DFT results

When bixbyite lanthanum(III) oxide is calculated with DFT (r2SCAN), the net magnetic moment is 0.00 μB/formula unit.
We ran DFT (r2SCAN) on Mg2ZrCrN4 (P2/m) (remark: another spin order may be lower) and found that its net magnetic moment is 2.0 μB/formula unit.
We ran DFT (r2SCAN) on Mn2Ga (P4/nmm) and found that its net magnetic moment is 0.00 μB/formula unit.
When GaAl3N4 (P3m1) is calculated with hybrid DFT (HSE06), the net magnetic moment is 0.00 μB/formula unit.
When NaTlI (P4/nmm) is calculated with r2SCAN+rVV10, the net magnetic moment is 0.00 μB/formula unit.
When CaCl2-type vanadium dioxide (Pnnm) is calculated with SCAN (remark: another spin order may be lower), the net magnetic moment is 1.00 μB/formula unit.
We ran DFT (r2SCAN) on trirutile magnesium tantalate and found that its net magnetic moment is 0.00 μB/formula unit.
When Ba3Mn2O8 (R-3m) is calculated with DFT (r2SCAN) (remark: other calculations of this phase find no net moment), the net magnetic moment is 4.00 μB/formula unit.
When RbNiSbO4 (R-3) is calculated with DFT (r2SCAN), the net magnetic moment is 0.00 μB/formula unit.
When Nb2Fe3Zn (R-3m) is calculated with DFT (r2SCAN), the net magnetic moment is 0.00 μB/formula unit.
When Cu2FeBr4 (I-42m) is calculated with r2SCAN+U+rVV10, the net magnetic moment is 4.00 μB/formula unit.
We ran DFT (PBEsol) on spinel manganese orthotitanate (Fd-3m) (remark: not the ground state) and found that its net magnetic moment is 9.99 μB/formula unit.
When KGaGe (P63/mmc) is calculated with DFT (PBE), the net magnetic moment is 0.00 μB/formula unit.
We ran DFT (r2SCAN) on Ta5N3 (P31m) and found that its net magnetic moment is 0.00 μB/formula unit.
When matlockite-type praseodymium oxychloride is calculated with r2SCAN+rVV10 (remark: 4f moments left out), the net magnetic moment is 0.00 μB/formula unit.
When Ge2Te3 (C2/c) is calculated with DFT (r2SCAN), the net magnetic moment is 0.00 μB/formula unit.
We ran r2SCAN+rVV10 on KYTe2 (R-3m) and found that its net magnetic moment is 0.00 μB/formula unit.
When KVCl3 (P63/mmc) is calculated with mBEEF (remark: not the ground state), the net magnetic moment is 3.0 μB/formula unit.
We ran r2SCAN+rVV10 on K3La2PaS6 (C2/m) and found that its net magnetic moment is 0.00 μB/formula unit.
We ran DFT (PBE) on LiMg2PtIn2 (F222) and found that its net magnetic moment is 0.00 μB/formula unit.
When BaPd2Sb2 (P4/mmm) is calculated with r2SCAN+rVV10, the net magnetic moment is 0.00 μB/formula unit.
When Rb2V3O8 (P4bm) is calculated with PBE+U, the net magnetic moment is 1.00 μB/formula unit.
We ran DFT (r2SCAN) on Cu2Al3AsSe4 (P-4m2) and found that its net magnetic moment is 0.00 μB/formula unit.
We ran DFT (r2SCAN) on Tm3CrO6 (R-3) (remark: 4f moments left out; the magnetic order is undecided) and found that its net magnetic moment is 3.0 μB/formula unit.
We ran DFT (r2SCAN) on BaVO3 (R-3m) and found that its net magnetic moment is 1.0 μB/formula unit.
When BaCr2O4 (Imma) is calculated with DFT (r2SCAN) (remark: not the ground state), the net magnetic moment is 0.00 μB/formula unit.
When RbFeAs (P4/nmm) is calculated with r2SCAN+rVV10, the net magnetic moment is 0.00 μB/formula unit.
We ran r2SCAN+SOC on Fe3In (Pm-3m) and found that its net magnetic moment is 7.71 μB/formula unit.
When V7P4 (C2/m) is calculated with DFT (r2SCAN), the net magnetic moment is 0.00 μB/formula unit.
We ran hybrid DFT (HSE06) on CoPtNi4 (Pm) (remark: another spin order may be lower) and found that its net magnetic moment is 5.81 μB/formula unit.
When AgCuCo2F6 (P21/m) is calculated with PBE+U, the net magnetic moment is 0.00 μB/formula unit.
When Cu3AlAs2 (P63/mmc) is calculated with r2SCAN+rVV10, the net magnetic moment is 0.00 μB/formula unit.